Calculated properties

DFT (r²SCAN+U) predicts that MgMo2O4 (space group Fd-3m) (start: r²SCAN+U) has an energy gap E_g of the r²SCAN+U calculation used as input to G₀W₀ of 2.77 eV.